Computed values

compound; method; total magnetic moment [μB/formula unit]
nevskite (BiSe); r²SCAN+rVV10; 0.00